First-principles data

r²SCAN+rVV10 gives Hg$_3$ZnS$_4$ [P$\bar{4}$3m, no. 215] an n-type DOS effective mass of 0.057 m0, a 300 K effective density of conduction-band states N$_C$ of 3.4e+17 cm^-3, a gap to the next-higher conduction band of 2.72 eV, a m$_h$ of 0.86 m0, a DOS effective mass m*$_{DOS}$ (holes) of 2.5 m0 and a hole effective density of states (Nv) at 300 K of 9.6e+19 cm^-3.

r²SCAN+rVV10 predicts that C₆H₈AgN₃O₂ [P2₁] has an n-type DOS effective mass of 4.5 m0, a 300 K effective density of conduction-band states N$_C$ of 2.4e+20 cm^-3, a gap to the next-higher conduction band of 0.38 eV, a m$_h$ of 3.6 m0, a DOS effective mass m*$_{DOS}$ (holes) of 6.0 m0 and a hole effective density of states (Nv) at 300 K of 3.7e+20 cm^-3.

r²SCAN+rVV10 predicts that KSmSeS [R3m, no. 160] has an n-type DOS effective mass of 1.4 m0, a 300 K effective density of conduction-band states N$_C$ of 4e+19 cm^-3, a gap to the next-higher conduction band of 2.39 eV, a m$_h$ of 0.81 m0, a DOS effective mass m*$_{DOS}$ (holes) of 1.6 m0 and a hole effective density of states (Nv) at 300 K of 4.9e+19 cm^-3.

r2SCAN meta-GGA predicts that Cd$_2$(SO$_4$)(OH)$_2$ [P2$_1$/c, no. 14] has an n-type DOS effective mass of 0.43 m0, a 300 K effective density of conduction-band states N$_C$ of 7e+18 cm^-3, a gap to the next-higher conduction band of 1.84 eV, a m$_h$ of 5.4 m0, a DOS effective mass m*$_{DOS}$ (holes) of 6.5 m0 and a hole effective density of states (Nv) at 300 K of 4.2e+20 cm^-3.

r2SCAN meta-GGA predicts that RaHfF$_6$ [R$\bar{3}$m, no. 166] has an n-type DOS effective mass of 0.71 m0, a 300 K effective density of conduction-band states N$_C$ of 1.5e+19 cm^-3, a gap to the next-higher conduction band of 0.48 eV, a m$_h$ of 3.6 m0, a DOS effective mass m*$_{DOS}$ (holes) of 4.5 m0 and a hole effective density of states (Nv) at 300 K of 2.4e+20 cm^-3.

r²SCAN+rVV10 predicts that Rb$_2$BaNp$_2$S$_7$ [I4/mmm, no. 139] has an n-type DOS effective mass of 4.9 m0, a 300 K effective density of conduction-band states N$_C$ of 2.7e+20 cm^-3, an energy difference from the first conduction band to the next with the same spin of 0.11 eV, a m$_h$ of 1.5 m0, a DOS effective mass m*$_{DOS}$ (holes) of 2.1 m0 and a hole effective density of states (Nv) at 300 K of 7.5e+19 cm^-3.

r²SCAN+rVV10 predicts that MgSb$_2$Se$_4$ [C2/m, no. 12] has an n-type DOS effective mass of 0.31 m0, a 300 K effective density of conduction-band states N$_C$ of 4.3e+18 cm^-3, a gap to the next-higher conduction band of 0.96 eV, a m$_h$ of 0.69 m0, a DOS effective mass m*$_{DOS}$ (holes) of 1.1 m0 and a hole effective density of states (Nv) at 300 K of 2.9e+19 cm^-3.

r²SCAN+rVV10 predicts that Mg(BC4N4)2·2H2O [I-42d] has an n-type DOS effective mass of 6.4 m0, a 300 K effective density of conduction-band states N$_C$ of 4.1e+20 cm^-3, a gap to the next-higher conduction band of 0.00 eV, a DOS effective mass m*$_{DOS}$ (holes) of 43 m0, a hole effective density of states (Nv) at 300 K of 7e+21 cm^-3 and an energy spacing of the two uppermost valence bands of 0.00 eV.

r2SCAN meta-GGA gives barium gallate (BaGa$_2$O$_4$) [P6$_3$22, no. 182] an n-type DOS effective mass of 0.39 m0, a 300 K effective density of conduction-band states N$_C$ of 6e+18 cm^-3, a gap to the next-higher conduction band of 1.61 eV, a m$_h$ of 6.5 m0, a DOS effective mass m*$_{DOS}$ (holes) of 18 m0 and a hole effective density of states (Nv) at 300 K of 2e+21 cm^-3.

r²SCAN+U gives La$_2$MgMnO$_6$ [C2/m, no. 12] an n-type DOS effective mass of 2.0 m0, a 300 K effective density of conduction-band states N$_C$ of 7.3e+19 cm^-3, an energy difference from the first conduction band to the next with the same spin of 0.25 eV, a m$_h$ of 3.5 m0, a DOS effective mass m*$_{DOS}$ (holes) of 4.8 m0 and a hole effective density of states (Nv) at 300 K of 2.6e+20 cm^-3.

r2SCAN meta-GGA gives Lu$_2$GeO$_5$ [C2/c, no. 15] an n-type DOS effective mass of 0.42 m0, a 300 K effective density of conduction-band states N$_C$ of 6.8e+18 cm^-3, a gap to the next-higher conduction band of 1.59 eV, a m$_h$ of 4.2 m0, a DOS effective mass m*$_{DOS}$ (holes) of 11 m0 and a hole effective density of states (Nv) at 300 K of 8.7e+20 cm^-3.

r²SCAN+rVV10 predicts that BaSnS$_2$ [Pm, no. 6] has an n-type DOS effective mass of 0.63 m0, a 300 K effective density of conduction-band states N$_C$ of 1.3e+19 cm^-3, a gap to the next-higher conduction band of 1.35 eV, a m$_h$ of 0.39 m0, a DOS effective mass m*$_{DOS}$ (holes) of 0.53 m0 and a hole effective density of states (Nv) at 300 K of 9.6e+18 cm^-3.